Computed values

When conduction electrons in As2SeS2 [P21/c] is calculated with r2SCAN + SOC, the thermopower S with 1e+18 carriers/cm³ at 300 K is -451 uV/K, the thermopower S with 1e+19 carriers/cm³ at 300 K is -257 uV/K and the thermopower S with 1e+20 carriers/cm³ at 300 K is -94 uV/K.

When Rh3Pt [C2/m] is calculated with r2SCAN meta-GGA, the wavelength of the dip in R(λ) is 410 nm and the reflectance at the dip is 75 %.

When Sc3Al [Pm-3m] is calculated with SCAN, the volume per atom is 22 A^3/atom.

We ran r2SCAN+U on V3(PO4)4 [P21/c] and found that its E above hull is 23 meV per atom and its density is 3.07 g/cm³.

When Sr2BaIn [P4mm] (on the lattice of Sr2BaAl) is calculated with HSE06 hybrid DFT, the lowest ω_opt(Γ) (< 0 if imaginary) is 51.24 1/cm.

When CoSb3 [Im-3] is calculated with HSE06 + SOC, the intrinsic carrier conc. (T = 600 K) is 5.1e+16 cm⁻³ and the intrinsic carrier conc. (T = 900 K) is 1.1e+18 cm⁻³.

We ran AFQMC on cohesion (against r2SCAN+rVV10) on BeAl2As2Te [P3m1] and found that its ΔE_coh (AFQMC − DFT) is -0.15 eV atom⁻¹.

When LaGa2Bi [P4/mmm] is calculated with r2SCAN+rVV10, the modulus of rigidity (G) is 37.3 GPa, the tensile modulus is 92.7 GPa, the Poisson's ratio ν is 0.24, the density is 8.15 g/cm³, the hydrostatic bulk modulus is 60.0 GPa and the universal anisotropy is 0.18.